First-principles data

Ta₅Ge₃ (101) grown on AgCoO₂ (0001) | r²SCAN+rVV10 | minimum interfacial distance: 1.98 angstrom | potential step due to the interface dipole: 0.55 eV
Na₃NbO₄ in C2/c, monoclinic | HSE06 | calculated electronic band gap: 5.68 eV
ZrRhSb in F-43m | the relaxation of a second structure type (r²SCAN) | DFT energy gap difference (PbFCl-type minus starting phase): -1.30 eV | volume change on transformation to the PbFCl-type structure: -6.5 %
CuPt₄ in I4/m, tetragonal | LDA | DOS within ~0.2 eV of E_F: 1.289 states/eV per atom
Ni₂GeO₄ in Fd3̄m, cubic | r²SCAN+U | pressure coefficient of the highest-frequency mode: 4.9 cm-1/GPa | mode Grüneisen parameter of the highest-frequency phonon: 1.35 | lowest mode Grüneisen parameter γ_i, excluding modes below 50 cm-1: 0.14 | bulk modulus B: 208 GPa; vs measured: bulk modulus = 203 GPa
Ga2Te3 in Imm2 | r²SCAN | theoretical density: 5.383 g/cm^3 | average distance from each atom to its closest neighbor: 2.600 angstrom | lattice constant a: 4.183 angstrom | lattice parameter b: 12.64 angstrom | length of lattice vector c: 6.096 angstrom | mean first-shell distance at the Te site: 2.646 angstrom; vs measured: Ga2Te3 (sphalerite, F-43m): density = 5.75 g/cm³
Ca₂GeO₄ in Pnma, orthorhombic | r²SCAN's bands fitted to HSE06's (with spin-orbit coupling) | SOC-included HSE06 gap of the input bands: 5.46 eV
Y₃Ga₃Cr₂O₁₂ in Ia3̄d, cubic | r²SCAN+U | modulus of rigidity (G): 88.8 GPa | elastic modulus: 228 GPa | lateral contraction ratio ν: 0.28 | theoretical density: 5.53 g/cm^3 | inverse volume compressibility: 177 GPa | universal anisotropy index A^U: 0.00
BaMgTe₂ in Pnma, orthorhombic, Al replacing Mg | r²SCAN+rVV10 with HSE06 band edges | number of unpaired electrons per defect of charge +1: 0.00 | number of unpaired electrons per defect of charge 0: 1 | number of unpaired electrons per defect of charge -1: 0.00
AgAs₃O₈ (110) in C2/m, monoclinic, outermost layer half a plane of AgAs, subsurface 2 O | r²SCAN | surface energy per unit area: 0.61 J m-2
Ca₂NCl in P6₃/mmc, hexagonal, neutral N monovacancy, 32-atom supercell | HSE06 (remark: doubtful) | total spin moment per cell: 0.500 Bohr magnetons | maximum site-projected spin moment: 0.022 Bohr magnetons
Mg₂B₂O₅ (101̄) in P1̄, triclinic, outermost layer O, subsurface Mg, from the bulk band edges | r²SCAN | VBM depth below vacuum: 6.57 eV
Ca₂ScGaS₅ in Cmc2₁, orthorhombic, positive charge carriers (holes) | HSE06 + spin-orbit coupling | Seebeck coefficient α for a doping density of 1e+18/cm³ at 300 K: 502 μV/K | Seebeck coefficient α for a doping density of 1e+19/cm³ at 300 K: 310 μV/K | Seebeck coefficient α for a doping density of 1e+20/cm³ at 300 K: 161 μV/K | Seebeck coefficient α for a doping density of 1e+21/cm³ at 300 K: 60 μV/K
HfNb₃Si₂Ge₂ in Pm, monoclinic | PBEsol | volume: 16.1 Å³/atom
La₃Bi₂Se in Immm, orthorhombic | r²SCAN+rVV10 | Re(ε) at 633 nm: 9.5 | ε_2 at 633 nm: 8.3
Ni₃Cu₄Zn₂ in C2/m, monoclinic | r²SCAN | CIE 1976 lightness: 81 | CIELAB a*: 2 | b* coordinate in CIELAB colour space: 1 | chroma C*: 2
Ru₂BC₃ in Fmm2, orthorhombic | HSE06 | DOS within ~0.4 eV of E_F: 0.393 states/eV per atom | Hill-averaged shear modulus G_H: 156.7 GPa | E_VRH: 396.6 GPa | Voigt-Reuss-Hill Poisson ratio ν_VRH: 0.266 | speed of sound (longitudinal, polycrystalline): 7.861 km s⁻¹ | isotropic aggregate V_S: 4.440 km s⁻¹
AgZnPO₄ in P2₁/c, monoclinic, neutral O monovacancy, Wyckoff 4e, x = 0.48, y = 0.54, z = 0.72, oxygen-rich growth conditions | r²SCAN | energy of formation with atoms fixed at their unrelaxed positions: 4.91 eV | net moment change: 0.0 Bohr magnetons
Zr3CP in Cmcm | HSEsol | calculated electronic band gap: 0.00 eV
RhCo₅Ni in R3m, rhombohedral | PBEsol | lattice constant a: 2.511 angstrom | length of lattice vector c: 42.44 angstrom | theoretical density: 9.805 g/cm^3 | average distance from each atom to its closest neighbor: 2.446 angstrom | shortest interatomic distance: 2.427 angstrom
Dy (101̄0) grown on SmSI (0001) | r²SCAN+rVV10 | minimum interfacial distance: 3.03 angstrom | potential step due to the interface dipole: -0.26 eV
Pd8SnGe in C2/m | HSE03 | calculated electronic band gap: 0.00 eV
Ba₂LaZn₂TaO₈ in P4/mmm, tetragonal | r²SCAN | B/G: 1.90 | longitudinal acoustic velocity: 5.86 km s⁻¹ | speed of sound (transverse waves): 3.26 km s⁻¹ | average sound speed v_avg: 3.63 km s⁻¹ | Debye temperature: 451 K | κ_ph,min: 1.2 W m⁻¹ K⁻¹
Ba₂Pd₆InP in R3̄m, rhombohedral | r²SCAN | density of states at the Fermi level: 0.13 per eV per atom